1. NiTe [R-3m, #166], -1% uniaxial strain along [1-100]: PBEsol+DMFT electronic heat capacity coefficient 3.984 mJ/(mol K²)
2. NbAu2 [P6/mmm, #191], -1.5% biaxial strain in the (11-20) plane: PBEsol+DMFT electronic heat capacity coefficient 2.430 mJ/(mol K²)